formula	symmetry	method	result
monoclinic IrRu3Si4	Pm	LDA	volume of the conventional unit cell (Z = 1) 106.0 Å³
KTaN2	I-42d	r²SCAN	volume of the conventional unit cell 293.6 Å³; number of formula units Z 4
cubic Nb7Ge	Pm-3	GGA-PBEsol	volume of the conventional unit cell 138.1 Å³; number of atoms in the cell 8; volume per atom 17.27 Å³
szomolnokite (FeSO4·H2O)	C2/c	vdW-DF3-opt2	volume of the conventional unit cell (36 atoms) 361.4 Å³; volume per atom 10.04 Å³
orthorhombic TlPbBr2Cl	Cmcm	r2SCAN+rVV10	volume of the conventional unit cell 652.4 Å³; number of atoms in the cell 20
tetragonal SnCdO2	P4/nmm	LDA	volume of the conventional unit cell (Z = 2) 129.1 Å³
tetragonal BaPbSn2O6	P4/nbm	SevenNet-0 (machine-learned potential)	volume of the conventional unit cell 287.6 Å³; number of atoms in the cell 20
tetragonal Mg2SO	P4/mmm	GGA-PBEsol	volume of the conventional unit cell (4 atoms) 55.07 Å³
monoclinic TaNb3V	Cm	PET-MAD-S 1.6 (machine-learned potential)	volume of the conventional unit cell (Z = 2) 173.4 Å³
monoclinic SnPbSeTe	P2_1/m	LDA	volume of the conventional unit cell 458.3 Å³; number of formula units Z 4
CsPtS2	Cmcm	r2SCAN+rVV10	volume of the conventional unit cell (Z = 4) 569.4 Å³
Pb4HgS3Se2	I4mm	GGA-PBEsol	volume of the conventional unit cell 514.7 Å³; number of formula units Z 2